{"compound": "film of cubic CsBr (110) on SiC (110) [F-43m]", "method": "r2SCAN+rVV10", "work of separation (WoS) [J m-2]": 0.65, "shortest nearest-neighbor distance across the interface [Å]": 2.56, "interfacial dipole [eV]": -2.74}
{"compound": "P63/mmc MoSe2(0001) on Ibam SiS2(010)", "method": "r2SCAN+rVV10", "work of separation (WoS) [J m-2]": 0.21, "shortest nearest-neighbor distance across the interface [Å]": 3.64, "interfacial dipole [eV]": 0.10}
{"compound": "I-42d CuInS2(110) on I-42d CuGaSe2(110)", "method": "r2SCAN+rVV10", "interfacial separation energy per unit area [J m-2]": 1.24, "distance between the closest film and substrate atoms [Å]": 2.26, "interfacial dipole [eV]": -0.03}
{"compound": "film of cubic CdS (100) on tetragonal CsN3 (112)", "method": "r2SCAN+rVV10", "work of separation (WoS) [J m-2]": 0.49, "shortest nearest-neighbor distance across the interface [Å]": 2.40, "interfacial dipole [eV]": 1.92}
{"compound": "film of monoclinic NbTe2 (20-1) on cubic Cu (111), lattice match 4", "method": "r2SCAN+rVV10", "work of separation (WoS) [J m-2]": 1.27, "shortest nearest-neighbor distance across the interface [Å]": 2.49, "contact potential difference [eV]": 0.0541}
{"compound": "P63mc MoN(11-20) on R-3m PtCoO2(0001)", "method": "r2SCAN+rVV10", "work of separation (WoS) [J m-2]": 5.33, "shortest nearest-neighbor distance across the interface [Å]": 2.05, "contact potential difference [eV]": -1.16}
{"compound": "Tl(0001) on NaCl(110) (rock salt structure)", "method": "r2SCAN+rVV10", "remark": "this method failed a lab check: a work of adhesion's change between two substrates", "interfacial cleavage energy [J m-2]": 0.30, "adhesion work (no more than twice the surface energy of the metal) [J m-2]": 0.30, "Young contact angle θ_Y [deg]": 112}
{"compound": "film of cubic TiN (100) on cubic LiF (100)", "method": "r2SCAN+rVV10", "remark": "this method failed a lab check: work of separation", "work of separation (WoS) [J m-2]": 0.359}